1. Sc2HgAl (space group P4/mmm): PET-OMAD-S (machine-learned potential) unit cell volume (Z = 1) 79.52 Å³
2. TaNbMo3 (space group Cm): rev-vdW-DF2 unit cell volume 164.2 Å³, number of atoms in the cell 10
3. Rb2S5 (space group C2): r2SCAN+rVV10 unit cell volume 422.8 Å³, number of formula units Z 2, volume per atom 30.20 Å³
4. Na2Be2AsSb (space group P-6m2, no. 187): PET-MAD-S 1.6 (machine-learned potential) unit cell volume 125.6 Å³, number of formula units Z 1
5. Ca2SiSe2S2 (space group Cc, no. 9): LDA unit cell volume (Z = 4) 641.2 Å³
6. BaAg4Sb2 (space group R-3m, no. 166): PET-MAD-S 1.6 (machine-learned potential) unit cell volume (hexagonal axes) 520.7 Å³, number of formula units Z 3
7. Ru4Cu3NiP4 (space group P-43m, no. 215): SevenNet-0 (machine-learned potential) unit cell volume 163.8 Å³, number of atoms in the cell 12, volume per atom 13.65 Å³
8. K3BAs2 (space group C2/c, no. 15): GGA-PBEsol unit cell volume (Z = 4) 727.2 Å³
9. URhIn (space group P-62m, no. 189): PET-OMat-S (machine-learned potential) (remark: doubtful: it relaxed to a cell whose proportions differ from the given one's by over 8%) unit cell volume (9 atoms) 191.1 Å³
10. CdPb2Zn2Se5 (space group R3m, no. 160): HSE unit cell volume (hexagonal axes, Z = 3) 902.2 Å³, volume per atom 30.07 Å³
11. MgSnI4 (space group C2/m): r2SCAN+rVV10 unit cell volume 452.3 Å³, number of atoms in the cell 12
12. Mg2InN (space group R-3m, no. 166): PET-OMat-S (machine-learned potential) unit cell volume (hexagonal axes) 207.6 Å³, number of atoms in the cell 12
13. Pt3CoSi4 (space group P2_1/m, no. 11): TPSS unit cell volume (Z = 2) 225.9 Å³, volume per atom 14.12 Å³
14. TiSi2O5 (space group P1): r2SCAN+U unit cell volume (Z = 10) 1107 Å³, volume per atom 13.84 Å³
15. body-centered cubic vanadium: GGA-PBE unit cell volume (2 atoms) 27.09 Å³
16. PtSi2 (space group Fm-3m, no. 225): HISS unit cell volume 187.5 Å³, number of formula units Z 4
17. Cs2UCl4F2 (space group P-1, no. 2): r2SCAN+U unit cell volume (Z = 1) 274.0 Å³, volume per atom 30.44 Å³
18. C12H17NO2S4 (space group P-1, no. 2): r2SCAN+rVV10 unit cell volume (Z = 2) 703.4 Å³
19. MnCo (space group Cmmm, no. 65): MEAM (force field) (remark: not the ground state) unit cell volume (Z = 6) 137.3 Å³, volume per atom 11.44 Å³
20. V4AlC2P (space group P-6m2): r2SCAN+D3(BJ)-ATM unit cell volume (8 atoms) 90.78 Å³
21. Sn4STe3 (space group C2/m): HSE03 unit cell volume 481.1 Å³, number of formula units Z 2
22. Ta4Nb3 (space group P6/mmm, no. 191): TM unit cell volume 127.9 Å³, number of formula units Z 1
23. ordered W0.5Mo0.5Co3 (space group P-6m2, no. 187): SevenNet-0 (machine-learned potential) unit cell volume 92.64 Å³, number of atoms in the cell 8, volume per atom 11.58 Å³
24. antifluorite dicalcium silicide: r²SCAN unit cell volume (12 atoms) 368.3 Å³